Simulation summary

crystal	symmetry	case	method	min. optical phonon freq. at Γ (imag. as negative) [cm-1]
fluorite-type PtAl2	Fm-3m	at 4.5 GPa	AM05	257.6